First-principles data

Task: estimate the r2SCAN+rVV10 result for orthorhombic InSr₁₁Sb₉ [Iba2].
Answer: ΔE(VB1–VB2) 0.12 eV

Q: What does r2SCAN+rVV10 give for monoclinic C₁₇H₁₉NO₃ [P2₁]?
A: The ΔE(VB1–VB2) is 0.00 eV.

Task: estimate the r2SCAN+rVV10 result for monoclinic C₁₁H₁₄O₄ [P2₁].
Answer: ΔE(VB1–VB2) 0.01 eV

Task: estimate the r2SCAN meta-GGA result for monoclinic YSiS₃ [P2₁/c].
Answer: ΔE(VB1–VB2) 0.23 eV

Task: estimate the r2SCAN+rVV10 result for tetragonal Sr₄GeS₅ [I4].
Answer: ΔE(VB1–VB2) 0.76 eV

Q: What does r2SCAN+rVV10 give for C17H16N2S [P-1]?
A: The ΔE(VB1–VB2) is 0.06 eV.

Task: estimate the r2SCAN+rVV10 result for BaCa2SbP [P4mm].
Answer: ΔE(VB1–VB2) 0.00 eV

Task: estimate the r2SCAN meta-GGA result for monoclinic BaIn₂P₄O₁₄ [C2/c].
Answer: ΔE(VB1–VB2) 0.00 eV

Q: What does r2SCAN meta-GGA give for trigonal Mo₂Tl₃KO₈ [P3̄m1]?
A: The ΔE(VB1–VB2) is 0.93 eV.

Task: estimate the r2SCAN meta-GGA result for tetragonal Be₂La₂SiO₇ [P4̄2₁m].
Answer: ΔE(VB1–VB2) 0.17 eV

Q: What does r2SCAN+rVV10 give for C4H5N3S [P-1]?
A: The ΔE(VB1–VB2) is 0.01 eV.

Q: What does r2SCAN meta-GGA give for vaterite-type yttrium borate [C2/c]?
A: The ΔE(VB1–VB2) is 0.00 eV.